First-principles data

| formula | symmetry | method | softest optical mode frequency at q = 0 (negative if unstable) [cm-1] | direction-averaged optical dielectric constant | directionally averaged long-wavelength refractive index | ne − no |
|---|---|---|---|---|---|---|
| BeGeN2 | I-42d | DFT-PBEsol | 256.0 | 5.319 | 2.306 | 0.018 |